FeNb3Ta4 (P4/mmm) by r²SCAN -> E_hull 41 meV per atom, cohesive energy 6.96 eV atom⁻¹, D(EF) 1.05 per eV per atom, bare electronic specific heat coefficient γ 19.76 mJ/(mol K²), mass per unit volume 12.81 g/cc, formation energy with SOC 0.006 eV atom⁻¹
Ru4Hf3Sc (Pmmm) by r²SCAN -> E_hull 0.0 meV per atom, cohesive energy 6.87 eV atom⁻¹, D(EF) 0.22 per eV per atom, bare electronic specific heat coefficient γ 4.16 mJ/(mol K²), mass per unit volume 12.23 g/cc, formation energy with SOC -0.842 eV atom⁻¹
V2Ni3Pt (Pmm2) by r²SCAN -> E_hull 47 meV per atom, cohesive energy 5.16 eV atom⁻¹, D(EF) 0.74 per eV per atom, bare electronic specific heat coefficient γ 10.50 mJ/(mol K²), mass per unit volume 10.88 g/cc, formation energy with SOC -0.327 eV atom⁻¹
Sn5Rh3Y2 (Cmc21) by r²SCAN -> E_hull 0.0 meV per atom, cohesive energy 4.84 eV atom⁻¹, D(EF) 0.40 per eV per atom, bare electronic specific heat coefficient γ 9.4 mJ/(mol K²), mass per unit volume 8.53 g/cc, formation energy with SOC -0.752 eV atom⁻¹
BiInTi4N2 (P-6m2) by r²SCAN -> E_hull 110 meV per atom, cohesive energy 5.18 eV atom⁻¹, D(EF) 0.61 per eV per atom, bare electronic specific heat coefficient γ 11.44 mJ/(mol K²), mass per unit volume 7.52 g/cc, formation energy with SOC -1.044 eV atom⁻¹
InCu2Sc2 (P42/mnm) by r²SCAN -> E_hull 0.0 meV per atom, cohesive energy 4.07 eV atom⁻¹, D(EF) 0.75 per eV per atom, bare electronic specific heat coefficient γ 8.85 mJ/(mol K²), mass per unit volume 6.18 g/cc
Cu4MgLa (F-43m) by r²SCAN -> E_hull 23 meV per atom, cohesive energy 3.69 eV atom⁻¹, D(EF) 0.49 per eV per atom, bare electronic specific heat coefficient γ 6.96 mJ/(mol K²), mass per unit volume 7.02 g/cc
HfTi3Sb2 (Pmc21) by r²SCAN -> E_hull 24 meV per atom, cohesive energy 4.80 eV atom⁻¹, D(EF) 0.68 per eV per atom, bare electronic specific heat coefficient γ 9.60 mJ/(mol K²), mass per unit volume 8.03 g/cc, formation energy with SOC -0.544 eV atom⁻¹
Cu2Sr3O7 (I4/mmm) by r²SCAN -> E_hull 75 meV per atom, cohesive energy 4.57 eV atom⁻¹, D(EF) 0.37 per eV per atom, bare electronic specific heat coefficient γ 10.4 mJ/(mol K²), mass per unit volume 5.68 g/cc
AuPd7Ge2 (I4/mmm) by r²SCAN -> E_hull 26 meV per atom, cohesive energy 4.34 eV atom⁻¹, D(EF) 0.35 per eV per atom, bare electronic specific heat coefficient γ 8.2 mJ/(mol K²), mass per unit volume 11.26 g/cc, formation energy with SOC -0.347 eV atom⁻¹
Sr2Pd4Ge3Si (P-4m2) by r²SCAN -> E_hull 33 meV per atom, cohesive energy 4.34 eV atom⁻¹, D(EF) 0.44 per eV per atom, bare electronic specific heat coefficient γ 10.4 mJ/(mol K²), mass per unit volume 7.22 g/cc
Hf3Ir2Au3 (P-62m) by r²SCAN -> E_hull 19 meV per atom, cohesive energy 6.21 eV atom⁻¹, D(EF) 0.47 per eV per atom, bare electronic specific heat coefficient γ 8.88 mJ/(mol K²), mass per unit volume 17.17 g/cc, formation energy with SOC -0.772 eV atom⁻¹
PaRhKS3 (Cmcm) by r²SCAN -> E_hull 0.0 meV per atom, cohesive energy 5.11 eV atom⁻¹, D(EF) 0.16 per eV per atom, bare electronic specific heat coefficient γ 2.28 mJ/(mol K²), mass per unit volume 5.61 g/cc, formation energy with SOC -1.527 eV atom⁻¹
BaAu4In (C2/m) by r²SCAN -> E_hull 40 meV per atom, cohesive energy 3.53 eV atom⁻¹, D(EF) 0.31 per eV per atom, bare electronic specific heat coefficient γ 4.44 mJ/(mol K²), mass per unit volume 12.02 g/cc, formation energy with SOC -0.499 eV atom⁻¹
Ga5Pt3Sr2 (Ibam) by r²SCAN -> E_hull 0.0 meV per atom, cohesive energy 4.34 eV atom⁻¹, D(EF) 0.35 per eV per atom, bare electronic specific heat coefficient γ 8.2 mJ/(mol K²), mass per unit volume 9.37 g/cc, formation energy with SOC -0.840 eV atom⁻¹
NbTaGe (Fmmm) by r²SCAN -> E_hull 90 meV per atom, cohesive energy 6.47 eV atom⁻¹, D(EF) 0.63 per eV per atom, bare electronic specific heat coefficient γ 4.44 mJ/(mol K²), mass per unit volume 11.36 g/cc, formation energy with SOC -0.387 eV atom⁻¹